Calculated properties

At the r²SCAN level, PaFeBa4O8 (space group Cmmm) shows a conventional cell volume of 476.3 Å³ and a number of atoms in the cell of 28.
According to r²SCAN, Mn3Co4Ge (space group P4/mmm) has a volume of the unit cell of 91.92 Å³ and a number of formula units Z of 1.
According to r²SCAN, Ca2Cr2O5 (space group Pbam) (remark: not the ground state) has a cell volume (Z = 2) of 209.4 Å³ and a volume per atom of 11.63 Å³.
At the r²SCAN level, ZnMg3Se3Te (space group Pm) shows a unit cell volume (8 atoms) of 216.2 Å³ and a volume per atom of 27.03 Å³.
According to r²SCAN, Na9N3Cl8 (space group C2/m) has a unit cell volume of 828.8 Å³ and a number of formula units Z of 2.
At the PBE+D3 level, SiNH5I2 (space group Pmn2_1) shows a unit cell volume (18 atoms) of 349.4 Å³.
According to r²SCAN, Au (gold) (space group Fm-3m) has a unit cell volume (4 atoms) of 70.29 Å³.
According to r2SCAN+rVV10, L21 GaNi2Mn has a conventional cell volume of 189.9 Å³, a number of formula units Z of 4 and a volume per atom of 11.87 Å³.